Simulation summary

trigonal AgNi8CuSn2 in #156 | r²SCAN+rVV10 | cell volume: 149.0 Å³ | number of formula units Z: 1 | volume per atom: 12.41 Å³
Sc2ZrRu3 in P-3m1 | r2SCAN | conventional cell volume: 99.48 Å³ | number of formula units Z: 1
hexagonal Zr3TiN5 in #194 | r2SCAN | unit-cell volume: 220.1 Å³ | number of formula units Z: 2 | volume per atom: 12.23 Å³
GaAl4N3As2 in R3m | PBEsol | unit cell volume (hexagonal axes, Z = 3): 435.3 Å³
monoclinic (SOCl2)(PO2Cl3) in #8 | r²SCAN+D4 | cell volume (Z = 2): 556.6 Å³
PtNiSi2 in Pmc21 | PET-OMat-S (machine-learned potential) | cell volume V: 109.6 Å³ | number of formula units Z: 2
rhombohedral KScSTe in #160 | r2SCAN | unit cell volume (hexagonal axes): 329.4 Å³ | number of formula units Z: 3
monoclinic Sc3Co2RhPt6 in #12 | HSE06 (remark: doubtful) | unit cell volume: 368.7 Å³ | number of atoms in the cell: 24
rhombohedral Rb2InAsBr6 in #148 | PBEsol | cell volume V (hexagonal axes): 1026 Å³ | number of formula units Z: 3
MoAs in P63/mmc | MACE-MPA-0 (machine-learned potential) | unit cell volume: 63.95 Å³ | number of atoms in the cell: 4
orthorhombic Al3PAs2 in #44 | r2SCAN | volume of the conventional unit cell (Z = 2): 264.8 Å³ | volume per atom: 22.07 Å³
tetragonal Lu5Ru4In in #123 | r²SCAN+SOC | cell volume: 194.9 Å³ | number of atoms in the cell: 10